DFT results

* Nb2PdSi2 (space group Immm), +1.5% uniaxial strain along [100]: r²SCAN lowest zone-centre optic mode frequency (negative when imaginary) 113.2 cm⁻¹
* EuRe2O8 (space group P-3m1): r2SCAN+rVV10 calculated monolayer bandgap Eg 0.28 eV, calculated minimum spin-conserving direct band gap of the monolayer 0.31 eV, calculated SOC-included band gap Eg of the monolayer 0.08 eV
* SrAgBi (space group #194): r2SCAN + SOC (remark: The undoped crystal's own electrons and holes change the coefficient by 10 μV/K or more up to 10¹⁹ per cm³ at 300 K, up to 10²⁰ at 600 K and up to 10²⁰ at 900 K, and the second set's often at heavier doping and lower temperature too. Those values, of which some even have their sign reversed, hang on the overlap, and on giving electrons and holes the same relaxation time. r2SCAN can close a real gap) intrinsic a-axis thermopower at 300 K -52 uV/K, intrinsic a-axis thermopower at 600 K -76 uV/K, intrinsic a-axis thermopower at 900 K -86 uV/K, thermopower S (undoped, c direction, 300 K) -36 uV/K, thermopower S (undoped, c direction, 600 K) -34 uV/K
* Ti₅Te (space group #65), (110)-oriented surface, terminated by a half layer of Te, with Ti beneath: r²SCAN local magnetic moment of the topmost Ti atoms 1.00 Bohr magnetons